Crystal & Space group & Functional & Result \\
\hline
K3Li2CuS3 & Pmmn & DFT-r2SCAN & unit-cell volume (18 atoms) 377.6 Å³ \\
monoclinic Y6As4PBi & C2/m & PET-OMAD-S (machine-learned potential) & unit-cell volume (Z = 2) 587.3 Å³; volume per atom 24.47 Å³ \\